{"compound": "MgSb2", "space_group": "Immm, #71", "method": "r2SCAN+rVV10", "5s orbital population per Sb atom (occupied states)": 1.8, "band center ε_5s − EF of occupied Sb states [eV]": -9.16, "5p orbital population per Sb atom (occupied states)": 3.7, "band center ε_5p − EF of occupied Sb states [eV]": -2.90}